Crystal  Symmetry  Case  Theory  Result
CaRuF6  R-3  -  r2SCAN and HSE06  electronic contribution to the dielectric constant 2.28; lattice contribution to the static dielectric constant 2.86; refractive index 1.51; birefringence Δn 0.020; below-bandgap Fresnel reflectance 0.041; electronic dipole polarizability 8.54 Å³ per formula unit
SrInMoF6  P-31c  -  r2SCAN+U shifted to the HSE06 gap  long-wavelength refractive index 1.66; electronic contribution to the dielectric constant 2.77; refractive index n (λ = 589 nm) 1.71; long-wavelength Δn 0.006; birefringence at 589 nm 0.005; Abbe coefficient 19
triclinic C22H22MnN8O6S2  P-1  -  r2SCAN with spin–orbit coupling  spin part of the magnetisation 0.09 T
Sc2IrO6  P42/mnm  -  Boltzmann equation in r2SCAN  coherence fraction κC/(κP + κC) at 300 K from r2SCAN BTE calculations 2.52 %; mean fractional phonon linewidth ⟨Γ/ω⟩ at T = 300 K from r²SCAN 1.6 %
CaF2 (110)/CdCN2 (11-20) interface  -  -  r2SCAN+rVV10  ideal work of separation 0.539 J/m2; minimum distance across the interface d_min 2.32 angstrom; interfacial dipole energy -0.910 eV
rhombohedral Pt2S6Ti  R-3  under 6 GPa pressure  HSE06+D3  electron band mass 0.84 m_0
orthorhombic Br4PbTl2  Pbam  -  r2SCAN+rVV10  V/N 35.6 Å^3/atom
monoclinic C5H14N2O7Se2V  P2_1  -  r2SCAN+rVV10  average Bader charge of N -1.16 e; average Bader charge of H 0.20 e; average Bader charge of V 2.09 e; average Bader charge of C 0.23 e; average Bader charge of O -1.12 e; average Bader charge of Se 2.06 e